| crystal | symmetry | functional | result |
|---|---|---|---|
| hexagonal LaAlGe (lanthanum aluminum germanide) | P$\bar{6}$m2 | r²SCAN | orbital-resolved DOS at E$_F$ for La 5d (eV⁻¹ per La atom) 0.22; orbital-resolved DOS at E$_F$ for La 4f (eV⁻¹ per La atom) 0.077; orbital-resolved DOS at E$_F$ for Al 3p (eV⁻¹ per Al atom) 0.10; orbital-resolved DOS at E$_F$ for Ge 4s (eV⁻¹ per Ge atom) 0.050; orbital-resolved DOS at E$_F$ for Ge 4p (eV⁻¹ per Ge atom) 0.070 |
| HfTi2InB | P4/mmm | r²SCAN | orbital-resolved DOS at E$_F$ for Hf 5d (eV⁻¹ per Hf atom) 0.32; orbital-resolved DOS at E$_F$ for Ti 3d (eV⁻¹ per Ti atom) 0.47; orbital-resolved DOS at E$_F$ for In 5s (eV⁻¹ per In atom) 0.00; orbital-resolved DOS at E$_F$ for In 5p (eV⁻¹ per In atom) 0.008; orbital-resolved DOS at E$_F$ for B 2p (eV⁻¹ per B atom) 0.032 |
| tetragonal GaRhNiLaAs | P4/nmm | r²SCAN | orbital-resolved DOS at E$_F$ for As 4s (eV⁻¹ per As atom) 0.034; orbital-resolved DOS at E$_F$ for As 4p (eV⁻¹ per As atom) 0.52 |
| orthorhombic Ca-Y-Pt compound CaYPt$_{10}$ | Pmmm | r²SCAN | orbital-resolved DOS at E$_F$ for Ca 3d (eV⁻¹ per Ca atom) 0.10; orbital-resolved DOS at E$_F$ for Y 4d (eV⁻¹ per Y atom) 0.20; orbital-resolved DOS at E$_F$ for Pt 5d (eV⁻¹ per Pt atom) 0.65 |
| tetragonal Mn-Rh-Zn-Sn compound MnRh$_4$Zn$_2$Sn | P4/mmm | r²SCAN | orbital-resolved DOS at E$_F$ for Mn 3d (eV⁻¹ per Mn atom) 0.35; orbital-resolved DOS at E$_F$ for Rh 4d (eV⁻¹ per Rh atom) 0.66; orbital-resolved DOS at E$_F$ for Zn 3d (eV⁻¹ per Zn atom) 0.010; orbital-resolved DOS at E$_F$ for Sn 5s (eV⁻¹ per Sn atom) 0.033; orbital-resolved DOS at E$_F$ for Sn 5p (eV⁻¹ per Sn atom) 0.14 |
| La3ScSb4 | P2/c | r2SCAN+rVV10 | orbital-resolved DOS at E$_F$ for La 5d (eV⁻¹ per La atom) 0.10; orbital-resolved DOS at E$_F$ for La 4f (eV⁻¹ per La atom) 0.022; orbital-resolved DOS at E$_F$ for Sc 3d (eV⁻¹ per Sc atom) 0.073; orbital-resolved DOS at E$_F$ for Sb 5s (eV⁻¹ per Sb atom) 0.00; orbital-resolved DOS at E$_F$ for Sb 5p (eV⁻¹ per Sb atom) 0.070 |
| tetragonal Sr$_2$AgGa$_4$Ge$_3$ (strontium silver gallium germanide) | P$\bar{4}$m2 | r²SCAN | orbital-resolved DOS at E$_F$ for Sr 4d (eV⁻¹ per Sr atom) 0.26; orbital-resolved DOS at E$_F$ for Ag 4d (eV⁻¹ per Ag atom) 0.054; orbital-resolved DOS at E$_F$ for Ga 4s (eV⁻¹ per Ga atom) 0.096; orbital-resolved DOS at E$_F$ for Ga 4p (eV⁻¹ per Ga atom) 0.28; orbital-resolved DOS at E$_F$ for Ge 4s (eV⁻¹ per Ge atom) 0.066; orbital-resolved DOS at E$_F$ for Ge 4p (eV⁻¹ per Ge atom) 0.17 |
| V4Ir5Ga | P4/mmm | r²SCAN | orbital-resolved DOS at E$_F$ for V 3d (eV⁻¹ per V atom) 0.98; orbital-resolved DOS at E$_F$ for Ir 5d (eV⁻¹ per Ir atom) 0.32; orbital-resolved DOS at E$_F$ for Ga 4s (eV⁻¹ per Ga atom) 0.020; orbital-resolved DOS at E$_F$ for Ga 4p (eV⁻¹ per Ga atom) 0.082 |